r2SCAN predicts that Ca2Sc3S6 (space group C2/m) has a worst-axis resistivity scaling figure of merit ρ0 × λ of 38.9 ×10⁻¹⁶ Ω m².
r2SCAN predicts that La2Ni4CuP3 (space group P-4m2) has a worst-axis resistivity scaling figure of merit ρ0 × λ of 60.3 ×10⁻¹⁶ Ω m².
r2SCAN predicts that orthorhombic Sc2CoNiAl4 intermetallic (space group Amm2, No. 38) has a worst-axis resistivity scaling figure of merit ρ0 × λ of 17.4 ×10⁻¹⁶ Ω m².
r²SCAN+rVV10 gives Ba2AuHfSe5 (space group Cmc21) a worst-axis resistivity scaling figure of merit ρ0 × λ of 727 ×10⁻¹⁶ Ω m².
r2SCAN predicts that orthorhombic strontium palladium silicide SrPd4Si (space group Pmma, No. 51) has a worst-axis resistivity scaling figure of merit ρ0 × λ of 35.4 ×10⁻¹⁶ Ω m².
r2SCAN predicts that tetragonal hafnium zirconium ruthenium boride HfZr2Ru5B2 (space group P4/mbm, No. 127) has a worst-axis resistivity scaling figure of merit ρ0 × λ of 17.3 ×10⁻¹⁶ Ω m².
r2SCAN gives CaMgAuAl (space group C2/m) a worst-axis resistivity scaling figure of merit ρ0 × λ of 25.2 ×10⁻¹⁶ Ω m².
r2SCAN predicts that orthorhombic palladium platinum antimonide Pd5PtSb2 (space group Pbam, No. 55) has a worst-axis resistivity scaling figure of merit ρ0 × λ of 14.1 ×10⁻¹⁶ Ω m².
r2SCAN predicts that Sc2TiSnC (space group P4/mmm) has a worst-axis resistivity scaling figure of merit ρ0 × λ of 26.4 ×10⁻¹⁶ Ω m².
r²SCAN+rVV10 gives In3Se (space group Imm2) a worst-axis resistivity scaling figure of merit ρ0 × λ of 26.4 ×10⁻¹⁶ Ω m².
r2SCAN predicts that monoclinic C3Si3W2Y4 (space group C2/c, No. 15) has a worst-axis resistivity scaling figure of merit ρ0 × λ of 37.9 ×10⁻¹⁶ Ω m².
r2SCAN predicts that monoclinic MgCu2Au2 intermetallic (space group C2/m, No. 12) has a worst-axis resistivity scaling figure of merit ρ0 × λ of 9.49 ×10⁻¹⁶ Ω m².